Calculated properties

formula, space group, system, functional, remark, result
α-InCl, "P2₁3, #198", -, r2SCAN, -, theoretical bandgap energy 2.44 eV
Ir3Ni on amorphous HfO2, -, -, r2SCAN, a learned potential made the glass; this method failed a lab check: effective work function on HfO₂, metal gate effective work function 4.641 eV
VK₂PN₄, "I-4, #82", -, r2SCAN, -, conduction-band effective mass 2.60 mₑ
Cs5RuO4F2, Amm2, -, r²SCAN+rVV10, -, magnetic moment on the ruthenium atom 0.44 μ_B
Np₃Th₅S₈, "R-3m, #166", -, r2SCAN, -, density of states at the Fermi level with spin-orbit coupling 0.55 per eV per atom
Al₂CS, "P-4m2, #115", Mg at the Al position (Mg_{Al}), r²SCAN with HSE06 band edges, -, number of unpaired electrons (q = 0) 1; number of unpaired electrons (q = -1) 0.00
Zn₂MgLu (211) surface, "Fm-3m, #225", -, r2SCAN, -, E_surf 1.38 J/m²
MoSrN₃, "P1, #1", "O at the N position (O_{N}), lattice site 1a (0.06 0.11 0.42), host decomposition products as atomic reservoirs", r²SCAN with HSE06 band edges, further charges may be stable, charge-state +1 formation energy (EF at the VB maximum) -1.01 eV; charge-state -1 formation energy (EF at the VB maximum) 1.45 eV
AgRh₂Y₂, "P4/mbm, #127", -, r2SCAN, -, interband ε2 at 0.5 eV 20; interband ε2 at 0.75 eV 27; interband ε2 at 1 eV 29; interband ε2 at 1.25 eV 30; interband ε2 at 1.5 eV 29; interband ε2 at 2 eV 25
strontium titanate (110)/bismuth metasilicate (110) interface, -, -, r²SCAN+rVV10, -, ideal work of separation 1.14 J/m²; d_min (film–substrate) 2.10 angstrom; interface dipole 0.950 eV
SrBi6O4(PO4)4, P-1, "Sn on Bi's site, site 2i at 0.19 0.7 0.67", r²SCAN with HSE06 band edges, further charges may be stable, zero-phonon energy for electron capture at a centre of charge 0 2.62 eV; lattice relaxation energy for electron capture by the 0 charge state 1.29 eV; mean phonon energy ħω for electron capture at q = 0 59 meV; lower bound on the electron–phonon coupling strength (Huang–Rhys S) for electron capture at defect charge 0 22.0; classical barrier for nonradiative electron capture in the 0 charge state 0.34 eV; luminescence peak if a centre of charge 0 captures an electron radiatively 1.33 eV
zirconium trisulfide (001) covered by indium(110), -, -, r²SCAN+rVV10 with HSE06 band edges, this method failed a lab check: a barrier's change between two metals on one substrate, electron barrier height 0.490 eV; hole barrier height 1.48 eV
BaLa2Ga2As4, P21/c, -, r2SCAN, -, volume 27.9 Å³ per atom
I-42d AgGaSe2(110) on Pbam Bi2Al4O9(100), -, -, r²SCAN+rVV10 with HSE06 band edges, -, valence band lineup (AgGaSe₂ measured from Bi₂Al₄O₉) 1.69 eV; conduction band lineup (AgGaSe₂ measured from Bi₂Al₄O₉) -0.786 eV
ZrMg₂S₃O, "Cm, #8", -, r²SCAN+D3(BJ), -, lowest zone-centre optic mode frequency (negative when imaginary) 100.0 cm-1; average electronic part of the relative permittivity 4.789; long-wavelength index of refraction (isotropic average) 2.188
GeSiS3, P21/c, "Ge vacancy, in the growth that favours it most", r²SCAN+rVV10 with HSE06 band edges, further charges may be stable, formation energy ΔEf with the Fermi level at the center of the bandgap 0.83 eV
Al₂CoTi, "P4/mmm, #123", -, r2SCAN, -, D(EF) 0.43 per eV per atom
Sr10Mg5WMo4O30, P-1, -, HSE06, -, theoretical Eg (with SOC) 3.59 eV
RbLiP2O6, Fdd2, -, G0W0 from r²SCAN, -, offset of the lowest direct bandgap above the fundamental bandgap in one-shot GW before excitonic corrections 0.00 eV
anhydrite II (CaSO₄), -, -, r2SCAN, -, mean Ca Bader volume 11.8 Å3; mean S Bader volume 3.3 Å3; mean O Bader volume 15.3 Å3
Mo₃BaSe₃, "P6₃/m, #176", -, r2SCAN, "metallic, and in good metals electrons carry most of the heat", Pugh ratio (K/G) 1.84; compressional wave velocity 3.88 km/s; transverse sound velocity 2.18 km/s; vm 2.42 km/s; Debye temperature θD 255 K; minimum lattice thermal conductivity 0.57 W/mK
amorphous Sn₉Sb₂₃Te₆₈, -, -, r²SCAN+rVV10, a learned potential made the glass, density ρ 5.91 g cm⁻³
PaKGeO₅, "C2/c, #15", -, r2SCAN, -, m*_DOS (electrons) 34 mₑ; effective density of states in the conduction band at 300 K 4.9e+21 per cm³; energy separation between the two lowest conduction bands 0.00 eV; effective mass of holes 2.9 mₑ; hole density-of-states effective mass 7.7 mₑ; Nv at 300 K 5.4e+20 per cm³
FeRhO4, P21/c, -, HSE06, -, theoretical single-spin-channel band gap 2.45 eV